Computed values

1. AgCuTlInS4 (space group I-4): PBEsol unit-cell volume 363.9 Å³, number of atoms in the cell 16
2. YIrGe (space group Pnma): r²SCAN unit-cell volume 224.0 Å³, number of atoms in the cell 12, volume per atom 18.67 Å³
3. PbTcO3 (space group Fd-3m): r²SCAN unit-cell volume (Z = 16) 1115 Å³
4. PbGeBr4 (space group P2/m): SCAN+rVV10 unit-cell volume 191.8 Å³, number of atoms in the cell 6
5. AgTaCl6 (space group R-3): HISS unit-cell volume (hexagonal axes) 632.1 Å³, number of atoms in the cell 24, volume per atom 26.34 Å³
6. AuSnO(BO3) (space group Pnma): r2SCAN+rVV10 unit-cell volume (Z = 4) 366.5 Å³
7. Y2Mn3RuSi4 (space group C222): PBEsol (remark: doubtful: it relaxed to a cell whose proportions differ from the given one's by over 8%) unit-cell volume (20 atoms) 309.1 Å³
8. BaRh2Zn (space group R3m): r2SCAN+SOC unit-cell volume (hexagonal axes) 278.9 Å³, number of atoms in the cell 12, volume per atom 23.24 Å³